Computed values

HSE06 with spin–orbit coupling predicts that holes in Bi2S3O12 (space group C2/c) has a 900 K Seebeck coefficient when doped to 1e+18 carriers per cubic centimeter of 807 μV/K, a 900 K Seebeck coefficient when doped to 1e+19 carriers per cubic centimeter of 609 μV/K, a 900 K Seebeck coefficient when doped to 1e+20 carriers per cubic centimeter of 410 μV/K and a 900 K Seebeck coefficient when doped to 1e+21 carriers per cubic centimeter of 210 μV/K.
DFT-r2SCAN predicts that Sr2SbO2Se2 (space group C2/m) has a volume per atom of 22.1 A^3/atom.
DFT (LDA) gives SbS2 (space group C2/m) (+1.5% (001) biaxial strain) a conduction-band effective mass of 0.76 m_e.
DFT-r2SCAN predicts that a-Fe0.4Co0.25B0.35 (remark: a learned potential made the glass) has a c_v (harmonic, 100 K) of 0.220 J/g·K, a c_v (harmonic, 150 K) of 0.330 J/g·K, a c_v (harmonic, 200 K) of 0.405 J/g·K, a c_v (harmonic, 250 K) of 0.456 J/g·K, a c_v (harmonic, 300 K) of 0.491 J/g·K and a c_v (harmonic, 400 K) of 0.535 J/g·K.
DFT-PBEsol gives Sc4SiSeS2 (space group P2/m) a lowest ω_opt(Γ) (< 0 if imaginary) of 118.9 cm-1, a λ_ep of 0.306 and an electron mean free path at 300 K of 7.715 nm.
r²SCAN+rVV10 predicts that amorphous Si87Al13 oxide (remark: a learned potential made the glass; the cells have voids; this method failed its lab check; its conductivities tend to be low) has an Allen-Feldman thermal conductivity at 100 K of 0.458 W/(m K), an Allen-Feldman thermal conductivity at 150 K of 0.641 W/(m K), an Allen-Feldman thermal conductivity at 200 K of 0.770 W/(m K), an Allen-Feldman thermal conductivity at 250 K of 0.863 W/(m K), an Allen-Feldman thermal conductivity at 400 K of 1.03 W/(m K) and an Allen-Feldman thermal conductivity at 500 K of 1.09 W/(m K).
DFT-r2SCAN predicts that SrNa2P4O12 (space group P4/nbm) has a band gap pressure coefficient of 56.0 meV/GPa, a calculated ∂E_g/∂(ln V) of -3.45 eV, a calculated logarithmic volume derivative of the minimum direct bandgap of -3.45 eV and a hydrostatic bulk modulus of 61.6 GPa.
optB88-vdW predicts that a 2D sheet of SnNbSe4 (space group C2/m) (2 ML) (remark: doubtful: the cells may differ in a second way, such as a distortion that only some of them made, so their differences needn't come from the stated change) has a cleaving energy of 0.38 J m-2.
DFT-r2SCAN gives Ti4BaN6 (space group Cmcm) a conduction-band effective mass of 1.30 m_e.
DFT-r2SCAN predicts that Co2B (space group I4/mcm) has a density of 8.29 g/cm^3, an energy relative to competing phases of 9 meV per atom, a cohesion energy of 5.40 eV atom⁻¹ and a N(E_F) of 0.41 per eV per atom. In experiments on Co2B (I4/mcm), the density is 8100 kg/m³, or 8.1 g/cm³.
r²SCAN with spin–orbit coupling gives electrons in Cu3AsS4 (space group P-43m) (remark: The undoped crystal's own electrons and holes change the coefficient by 10 μV/K or more up to 10²¹ per cm³ at 300 K, up to 10²¹ at 600 K and up to 10²¹ at 900 K, and the second set's often at heavier doping and lower temperature too. Those values, of which some even have their sign reversed, hang on the overlap, and on giving electrons and holes the same relaxation time. r2SCAN can close a real gap. HSE06 gives these bands no gap) a 300 K Seebeck coefficient when doped to 1e+18 carriers per cubic centimeter of 22 μV/K, a 300 K Seebeck coefficient when doped to 1e+19 carriers per cubic centimeter of 22 μV/K, a 300 K Seebeck coefficient when doped to 1e+20 carriers per cubic centimeter of 22 μV/K and a 300 K Seebeck coefficient when doped to 1e+21 carriers per cubic centimeter of 18 μV/K.
DFT-r2SCAN predicts that Hg2Cs4PAs (space group P-6m2) has a volume per atom of 39.6 A^3/atom.
DFT-r2SCAN gives CuSr2O2I (space group R-3m) (remark: doubtful) a conduction-band effective mass of 0.99 m_e.
r²SCAN shifted to the HSE06 gap gives HfPuBa2O6 (space group R-3) a n(E ⊥ c) at 589 nm of 2.01 and a n_c(589 nm) of 1.99.
r²SCAN+rVV10 gives CH6ClN2NaO2 (space group Pmn21) a minimum oxygen–hydrogen bond distance d_min of 0.98 Å, a minimum nitrogen–hydrogen bond distance d_min of 1.01 Å, a minimum carbon–oxygen bond distance d_min of 1.26 Å, a minimum hydrogen–chlorine bond distance d_min of 2.16 Å and a minimum sodium–oxygen bond distance d_min of 2.31 Å.
DFT-r2SCAN predicts that Ru5Y2B4 (space group Fmmm) has a second-order elastic constant C44 of 69.5 GPa, a second-order elastic constant C55 of 94.9 GPa and a second-order elastic constant C66 of 55.9 GPa.
DFT-r2SCAN gives Pt5CrP (space group P4/mmm) a volume per atom of 15.1 A^3/atom.
r²SCAN+rVV10 predicts that BaTe2F10 (40-1) (space group C2/c) (F (out of 3 F) termination above TeF (out of TeF2), F (out of TeF2), 2 F (out of 3 F) and Ba) has an outward relaxation of surface F atoms relative to the slab center of -0.07 Å.
r²SCAN with HSE06's shift gives melt-quenched amorphous Ga0.14Ge0.27Si0.13Te0.46 (remark: a learned potential made the glass) a refractive index at 1550 nm of 4.033.
DFT-r2SCAN gives NbMgLaCaO6 (space group Cm) a main Raman peak position of 99 cm-1, an integrated intensity of the strongest Raman line as a percentage of the total of 22, a Raman efficiency (strongest line) of 190 ×10⁻⁹ per cm per sr, a Raman efficiency summed over all modes of 860 ×10⁻⁹ per cm per sr and a ⟨ε_∞⟩ of 4.36.
Stillinger-Weber (force field) gives ZnHg2Cd2S5 (space group R3m) (+1.5% (0001) biaxial strain) a lowest ω_opt(Γ) (< 0 if imaginary) of 39.70 cm-1.
r²SCAN+U predicts that V4NiCuO12 (space group C2) has a hole effective mass at 8° from the c* axis of 15 m_e.
DFT-r2SCAN predicts that the neutral V_O defect in AlGaLi2O4 (space group Imma) (in the oxygen-rich limit) has a formation energy of 5.92 eV.
r²SCAN with spin–orbit coupling gives holes in Mg2AsN3 (space group Cmc21) a 300 K Seebeck coefficient when doped to 1e+18 carriers per cubic centimeter of 634 μV/K, a 300 K Seebeck coefficient when doped to 1e+19 carriers per cubic centimeter of 436 μV/K, a 300 K Seebeck coefficient when doped to 1e+20 carriers per cubic centimeter of 244 μV/K and a 300 K Seebeck coefficient when doped to 1e+21 carriers per cubic centimeter of 96 μV/K.
r²SCAN with spin–orbit coupling predicts that conduction electrons in ThSiS (space group I4/mmm) (remark: The undoped crystal's own electrons and holes change the coefficient by 10 μV/K or more up to 10²¹ per cm³ at 300 K, up to 10²¹ at 600 K and up to 10²¹ at 900 K, and the second set's often at heavier doping and lower temperature too. Those values, of which some even have their sign reversed, hang on the overlap, and on giving electrons and holes the same relaxation time. r2SCAN can close a real gap. HSE06 gives these bands no gap) has a 600 K Seebeck coefficient when doped to 1e+18 carriers per cubic centimeter of 61 μV/K, a 600 K Seebeck coefficient when doped to 1e+19 carriers per cubic centimeter of 60 μV/K and a 600 K Seebeck coefficient when doped to 1e+20 carriers per cubic centimeter of 58 μV/K.
PBE0 predicts that the Be_B–V_N center in zinc blende BN has a double donor level (2+/+) above E_v of 1.40 eV, a donor level (+/0) above E_v of 1.56 eV and an acceptor ionization energy (0/−) of 5.57 eV.
r²SCAN+D3(BJ) gives ordered AsSe1.5S0.5 (space group Cm) a volume per atom of 24.2 A^3/atom.
r²SCAN+U predicts that AlMn3Li2O8 (space group C2/m) has a total magnetic moment per atom of 0.00 Bohr magnetons per atom.
r²SCAN+rVV10 predicts that ZnCu2Ge5P8 (space group P-4) (temperature: 300) has a phonon thermal conductivity κ_ph in the direction where it is highest, from the Boltzmann equation with r2SCAN at 300 K of 41.75 W/(m K), an average lattice thermal conductivity κ_L at 300 K without isotope scattering (Boltzmann transport equation, r2SCAN) of 44.69 W/(m K), a Γ_4ph/Γ_total of heat-carrying phonons at 300 K (r2SCAN, BTE) of 10.0 %, a Λ at κ_cum/κ_L = 0.5 (r2SCAN phonon BTE, 300 K) of 352.8 nm, an a-axis lattice thermal conductivity at 300 K (r2SCAN, phonon BTE) of 41.75 W/(m K) and a BTE-calculated b-direction phonon thermal conductivity κ_ph at 300 K in r2SCAN of 41.75 W/(m K).
DFT-r2SCAN gives Ir2NbTiLa (space group I-4m2) a bulk modulus of 152 GPa.
DFT-r2SCAN gives Sc15SnGe32 (space group Cm) a density of 5.76 g/cm^3, an energy relative to competing phases of 69 meV per atom, a cohesion energy of 4.40 eV atom⁻¹ and a N(E_F) of 0.42 per eV per atom.
r²SCAN+rVV10 predicts that Nd4N2Te3 (space group Pnma) has an RMS atomic displacement (Nd, a axis, 298 K) of 0.091 Å, a b-axis RMS displacement of Nd at 298 K of 0.092 Å, a u_rms,∥c(Nd, 298 K) of 0.091 Å, an RMS atomic displacement (N, a axis, 298 K) of 0.097 Å, a b-axis RMS displacement of N at 298 K of 0.085 Å and a u_rms,∥c(N, 298 K) of 0.096 Å.